Computed values

r2SCAN+rVV10 gives monolayer MoSi2N4 on 1T-TaS2 a W_ad (unrelaxed) of 0.313 J/m^2, an equilibrium interlayer distance d_eq of 3.24 angstrom, a WF of the contact of 5.20 eV and a change in vacuum level upon adsorption of the 2D material of -0.131 eV.
DFT-r2SCAN predicts that Ti2Ni9Pt intermetallic [P4/mmm, #123] has a ratio of absorption cross-section to particle volume for a small sphere suspended in water at wavelengths of 400 to 700 nm of 9.2 μm²/μm³ and a ratio of absorption cross-section to particle volume for a small sphere suspended in water at wavelengths of 700 to 1350 nm of 3.0 μm²/μm³.
r2SCAN+rVV10 predicts that C7H4IN [P2_1/c, #14] has a density-of-states mass of conduction electrons of 5.3 mₑ, an effective density of states at the conduction band edge at 300 K of 3.1e+20 cm⁻³, an energy difference between the first and second conduction bands of 0.00 eV, an effective mass of holes of 4.4 mₑ, a m*_DOS,h of 4.5 mₑ and an effective density of states at the valence band edge at 300 K of 2.4e+20 cm⁻³.
r2SCAN+rVV10 gives the monolayer WSSe (S side down)/Ag(110) interface a W_ad (unrelaxed) of 0.731 J/m^2, an equilibrium interlayer distance d_eq of 2.522 angstrom and a WF of the contact of 4.122 eV.
DFT-r2SCAN predicts that Ag2Mo3OSe6 [P-62m] has a main component V_zz of the EFG tensor at O of 13.6 ×10²¹ V/m², an asymmetry parameter of the electric field gradient at O of 0.00, a modulus of the oxygen nuclear quadrupole coupling e²Qq/h of 8.44 MHz and a highest NQR transition frequency for O of 2.53 MHz.
r2SCAN+U gives the sodium chromium fluoride Na2CrF4 [P2_1/c, #14] a density-of-states mass of conduction electrons of 0.65 mₑ, an effective density of states at the conduction band edge at 300 K of 1.3e+19 cm⁻³, a separation between the lowest conduction band and the next one of the same spin of 0.03 eV, an absolute energy difference between the majority- and minority-spin conduction band edges of 0.02 eV, an effective mass of holes of 14 mₑ and a m*_DOS,h of 9.1 mₑ.
DFT-r2SCAN predicts that V6WCr [Cmmm] has an average QTAIM atomic volume of V of 12.1 Å³, an average QTAIM atomic volume of W of 20.6 Å³ and an average QTAIM atomic volume of Cr of 14.3 Å³.
DFT-HSE06 predicts that the (10-10) surface of CaSnTeO6 [P-31c] (ending in Sn (out of SnTe) over 2 O, 2 O, Te (out of SnTe) and 2 O, from the bulk band edges) has a VBM depth below vacuum of 6.3 eV.
DFT-r2SCAN gives YSc2Ir intermetallic [Pnma, #62] an Y 4d PDOS at E_F (states/eV/Y atom) of 0.96, a Sc 3d PDOS at E_F (states/eV/Sc atom) of 0.97 and an Ir 5d PDOS at E_F (states/eV/Ir atom) of 0.18.
r2SCAN+rVV10 with HSE06 band edges predicts that Cr_Ge in BaAg2GeSe4 [I222, #23] has a (0/1-) thermodynamic transition level above the valence band edge of 0.15 eV, a (0/1-) thermodynamic transition level below the conduction band edge of 0.78 eV, a (1-/2-) thermodynamic transition level above the valence band edge of 0.85 eV and a (1-/2-) thermodynamic transition level below the conduction band edge of 0.07 eV.
DFT-r2SCAN gives the titanium tantalum niobium carbide Ti3Ta2NbC6 [C2/m, #12] a reflectance at 450 nm of 40 %, a reflectance at 550 nm of 32 %, a reflectance at 633 nm of 31 % and a reflectance at 650 nm of 32 %.
DFT-r2SCAN predicts that Ba3Sr2Ca3 intermetallic [Immm, #71] has a μ_0M of 0.009 T and a Fermi-level spin polarization of 8 %.